Rh7Al [Fm-3m]
functional: PET-MAD-S 1.6 (machine-learned potential)
remark: without LO-TO splitting
highest Γ-point phonon frequency: 276 1/cm